Simulation summary

| compound | space group | method | remark | result |
|---|---|---|---|---|
| In2CdGeN4(102) slab | I-42m | the study of adsorption in HSE06+D4 (starting from r2SCAN's structures) | at this coverage | adsorption energy ΔE_H calculated with HSE06+D4 -1.46 eV |
| Al2BaSi2(001) slab | Pnma | the study of adsorption in HSE06+D4 (starting from r2SCAN's structures) | at this coverage | adsorption energy ΔE_H calculated with HSE06+D4 -0.65 eV; E_ads of CO (HSE06+D4) -0.60 eV; HSE06+D4 adsorption energy difference ΔE_H* − ΔE_CO* -0.05 eV |
| Nb2BaO4(010) slab | Pbcm | the study of adsorption in HSE06+D4 (starting from r2SCAN's structures) | at this coverage | adsorption energy ΔE_H calculated with HSE06+D4 0.23 eV |
| Mo4Nb5Ta2(112) slab | C2/m | the study of adsorption in HSE06+D4 (starting from r2SCAN's structures) | - | adsorption energy ΔE_H calculated with HSE06+D4 -1.21 eV; adsorption energy ΔE_Cl calculated with HSE06+D4 -2.75 eV; E_ads(H) − E_ads(Cl) (HSE06+D4) 1.54 eV |